Computed values

| formula | space group | case | method | remark | result |
|---|---|---|---|---|---|
| C4H8O8V | Aea2 | - | r²SCAN+U+rVV10 | - | calculated band gap E_g 2.8 eV |
| lutetium yttrium oxide (Lu3Y13O24) | P1 | - | r²SCAN | signs depend on the cell's orientation | 11 component of the linear electro-optic tensor r 0.08 pm/V; 23 component of the linear electro-optic tensor r 0.05 pm/V; 43 component of the linear electro-optic tensor r -0.05 pm/V; 32 component of the linear electro-optic tensor r -0.05 pm/V; 33 component of the linear electro-optic tensor r 0.04 pm/V; 62 component of the linear electro-optic tensor r -0.02 pm/V |
| C9H7NO | P2_1/c | - | r²SCAN+rVV10 | - | average volume of carbon atoms by Bader partitioning 10.5 Å^3; average volume of hydrogen atoms by Bader partitioning 5.7 Å^3; average volume of oxygen atoms by Bader partitioning 16.4 Å^3; average volume of nitrogen atoms by Bader partitioning 21.3 Å^3 |
| gallium tin fluoride (GaSnF5) | C2/c | - | HSE06 | - | calculated band gap E_g 5.0 eV |
| Ag2BaSiTe4 | I222 | - | r²SCAN+rVV10 | - | electric field gradient V_zz at Ag -12.1 ×10²¹ V/m²; asymmetry parameter of the electric field gradient at Ag 0.34; electric field gradient V_zz at Ba -2.21 ×10²¹ V/m²; asymmetry parameter of the electric field gradient at Ba 0.17; absolute value of eQV_zz/h at the barium nucleus 12.6 MHz; position of the highest-frequency peak in the barium NQR spectrum 6.33 MHz |
| Pd3Al2 intermetallic | P6_3/mmc | - | r²SCAN | - | Pd 4d electron count per atom (filled states) 9.3; band center ε_4d − E_F of occupied Pd states -3.54 eV; Al 3p electron count per atom (filled states) 1.8; band center ε_3p − E_F of occupied Al states -3.68 eV |
| lanthanum titanium arsenide (La3TiAs5) | P6_3/mcm | - | r²SCAN | - | product of resistivity and electron mean free path along the least favourable axis 71.7 ×10⁻¹⁶ Ω m² |
| magnesium vanadium oxide (Mg2VO3) | P-3m1 | - | Boltzmann equation in r²SCAN+U | without scattering by spins | r2SCAN+U anisotropy ratio (max/min) of the lattice thermal conductivity at 300 K 1.36; r2SCAN+U phonon thermal conductivity at 300 K in the direction of poorest heat conduction 24.99 W m-1 K-1; orientation-averaged phonon thermal conductivity at T = 300 K from r²SCAN+U Boltzmann transport calculations 31.06 W m-1 K-1 |
| Nb3Mo4Cu intermetallic | I4/mmm | - | HSE12 | without LO-TO splitting | maximum zone-center phonon frequency (no LO-TO splitting) 260 cm^-1 |
| InGa6Sn intermetallic | Amm2 | - | r²SCAN | - | Re(ε) at 633 nm -38; absorptive part ε_2 of the complex permittivity for 633 nm light 26 |
| Al4CdSb4S | R3m | - | HSE06+SOC | - | undoped Seebeck coefficient at 600 K in the density-of-states scattering model -673 uV/K; undoped Seebeck coefficient at 900 K in the density-of-states scattering model -468 uV/K |
| cesium potassium cadmium chloride (Cs3KCd2Cl8) | P-3m1 | - | r²SCAN+rVV10 | - | electric field gradient V_zz at K -1.68 ×10²¹ V/m²; asymmetry parameter of the electric field gradient at K 0.00; absolute value of eQV_zz/h at the potassium nucleus 2.45 MHz; position of the highest-frequency peak in the potassium NQR spectrum 1.23 MHz; electric field gradient V_zz at Cd -7.84 ×10²¹ V/m²; asymmetry parameter of the electric field gradient at Cd 0.00 |
| AuAsS | Pca2_1 | - | r²SCAN+rVV10 | - | bulk modulus B 47 GPa |
| CuAu-ordered AlGaN2 | P-4m2 | - | HSE06 | - | calculated minimum direct energy gap 4.174 eV |
| cesium potassium bismuth fluoride (CsK2BiF6) | R3 | under 3 GPa | evGW@r²SCAN | - | calculated minimum direct energy gap 8.685 eV |
| Cu2CdSiSeS3 | Pmn21 | temperature: 600, bands: hse06, carriers: electrons, doping: 19 | strained cells' levels (r²SCAN, without spin-orbit coupling) | - | electron DP constant 5.9 eV |
| strontium magnesium platinum oxide (Sr3MgPtO6) | R-3c | Li dopant on a Mg site, growth conditions giving the lowest defect formation energy | r²SCAN with HSE06 band edges | further charges may be stable | defect formation energy at mid-gap -1.00 eV |
| Al8N7P | Cm | neutral Al vacancy (site 2 of 8), 32-atom cell, from the pure elements | LDA | doubtful: it includes the strain energy of another functional's geometry | defect formation energy 4.4 eV |
| magnesium cadmium telluride (MgCd3Te4) | I-42m | Te on the Cd site, 4d site at (0, 0.5, 0.25), at the chemical potential limit giving the lowest defect formation energy | r²SCAN+rVV10 with HSE06 band edges | - | formation energy (charge +2, Fermi level at VBM) 0.85 eV; formation energy (charge +1, Fermi level at VBM) 1.06 eV; formation energy (charge 0, Fermi level at VBM) 1.64 eV; formation energy (charge -1, Fermi level at VBM) 3.10 eV; formation energy (charge -2, Fermi level at VBM) 4.64 eV |
| RbBS3 | P2_1/c | at T = 300 K | r²SCAN | - | frequency at which the normalised accumulated lattice thermal conductivity for 100 nm crystallites reaches 50% 65 cm^-1; frequency at which the normalised accumulated lattice thermal conductivity for 100 nm crystallites reaches 90% 259 cm^-1 |
| manganese titanium molybdenum oxide (MnTiMoO6) | P4_2nm | - | r²SCAN+U | - | volume magnetization μ_0M 0.61 T |
| MgZnHfO4 | Imma | - | r²SCAN | - | volume per atom 12 Å³ per atom |
| Pd3Te2 | Ibam | - | r²SCAN | - | reflectance at 450 nm 48 %; reflectance at 550 nm 54 %; reflectance at 633 nm 59 %; reflectance at 650 nm 60 % |
| Ca3Ni4In2 intermetallic | C2/m | - | r²SCAN | - | density of states at the Fermi level 0.68 per eV per atom |